DFT results

CaYV₂O₆ [P2₁] by r2SCAN+U -> C44 109 GPa, C55 101 GPa, C66 105 GPa, C15 8.3 GPa, C25 -2.7 GPa, C35 3.2 GPa
Li₂CePmSe₄ [P2/m] by DFT-HSE06 (remark: 4f levels left out) -> theoretical E_gap 2.3 eV
Fe2P3Se [Pm] by DFT-HSE06 -> theoretical E_gap 0.0 eV
Rb₂PuO₂Cl₄(110) surface [C2/m], Cl termination above Rb by r2SCAN+rVV10 -> direction-averaged surface stress (tensile positive) 0.1 N/m
AgCd₂AlO₄ [I4̄2m] by DFT-HSE06 -> theoretical smallest valence-to-conduction band separation at the same k-point 1.78 eV, theoretical band gap including spin-orbit coupling 1.33 eV
technetium hexafluoride (TcF₆) [Pnma] by r2SCAN+rVV10 -> Tc–F nearest-neighbor distance 1.82 Å
ScInW₂N₆ [Pm], -1% equibiaxial strain in (100) by GLLB-SC -> theoretical direct band gap 2.892 eV
LaNbF₇ [P1] by r2SCAN+rVV10 -> E_form -3.8 eV per atom
K₂TlUS₄ [P2/m] by r2SCAN+rVV10 -> total magnetic moment per atom 0.0 μ_B/atom
Mg₆CoMnO₈ [P4/mmm], at T = 300 K by r2SCAN+U -> median MFP of heat-carrying phonons 130 nm, median phonon group velocity (heat-carrying modes) 5.2 km s⁻¹, median τ_ph (heat carriers) 26 ps
Zn₂InF₈ [P1̄] by r2SCAN+rVV10 -> unsigned quadrupole coupling constant (QCC) of In 111 MHz, highest nuclear quadrupole resonance frequency of indium 17.1 MHz
FeCr(PO₄)₂ [P2₁/m] by r2SCAN+U shifted to the HSE06 gap -> refractive index extrapolated to infinite wavelength 1.86, high-frequency dielectric constant ε_∞ 3.45, n at 589 nm 1.91, long-wavelength Δn 0.065, 589 nm birefringence 0.072, Abbe coefficient 21
Nb (110) [Im3̄m]/BaMgF₄ (010) [Cmc2₁] junction by r2SCAN+rVV10 (remark: this method failed a lab check: work of separation) -> work of interfacial separation 0.619 J/m²
Ge₂MoO₆ [C2/c] by r2SCAN+U -> formation energy relative to the convex hull 109 meV/atom, mass per unit volume 4.70 g cm⁻³
PbTi₂O₅ [Pmmn], at 6 GPa by PET-MAD-S 1.6+D3(BJ) (machine-learned potential) -> volume per atom 11 Å^3/atom
Cr₃B₇O₁₃Br [F4̄3c], at T = 300 K by r2SCAN+U -> κ_lat 4.8 W/(m K), κ_L (isotopically pure) 4.8 W/(m K), κ_L at 100 nm grain size 3.3 W/(m K), lattice contribution to the thermal diffusivity 2.0 mm²/s, heat capacity at constant volume (C_v) 2.42 MJ/(m³ K), heat-capacity-weighted mean anharmonic linewidth relative to frequency (%) 4.0
Ho5Ge3C [P63/mcm], (10-11) surface, ending in half a plane of C over Ho by DFT-r2SCAN -> direction-averaged surface stress (tensile positive) 0.7 N/m
KNa2BN2 [I4/mmm] by r2SCAN with spin–orbit coupling -> VB spin splitting 0.00 meV, α (VB spin splitting) 0.00 eV Å, conduction band spin-splitting energy 0.00 meV, coefficient α of the linear-in-k spin splitting in the conduction band 0.00 eV Å
HfZrNbSe₆ [R3] by PBEsol+DMFT -> largest local d moment surviving at long times in the paramagnet 0.326 μ_B, largest instantaneous d-electron local moment 1.704 μ_B, quasiparticle mass renormalization 1.144
Ti₁₀Ga₃Sb₃(101̄2) surface [P6̄2m] by DFT-r2SCAN -> surface formation energy 1.6 J/m²
RbNaLa₂Br₈ [P2/m] by r2SCAN+rVV10 -> density-of-states mass of conduction electrons 23 m0, conduction-band effective DOS at 300 K 2.7e+21 cm⁻³, ΔE to next CB 0.06 eV, effective hole mass 13 m0, m*_DOS,h 14 m0, 300 K effective density of valence-band states N_V 1.3e+21 cm⁻³
indium suboxide (In₂O) [P6₃mc], in the unit cell of Sc₂O by MACE-MPA-0 (machine-learned potential) -> min. optical phonon freq. at Γ (imag. as negative) -134.8 cm-1
Hf2Pt [Fd-3m] by DFT-r2SCAN -> shear modulus 72.8 GPa, elastic modulus (E) 190 GPa, Poisson coefficient 0.30, mass per unit volume 15.2 g cm⁻³, B 161 GPa, universal elastic anisotropy index 0.02
PtCuAu₆ [P4/mmm] by DFT-r2SCAN -> copper electric field gradient (V_zz) -0.46 ×10²¹ V/m², copper electric field gradient (EFG) asymmetry parameter 0.00, unsigned quadrupole coupling constant (QCC) of Cu 2.47 MHz, highest nuclear quadrupole resonance frequency of copper 1.23 MHz